First-principles data

Compound	Symmetry	Theory	Unit-cell volume (Z = 4) [Å³]
GaCoMnNb	F-43m, No. 216	MACE-MPA-0 (machine-learned potential)	215.8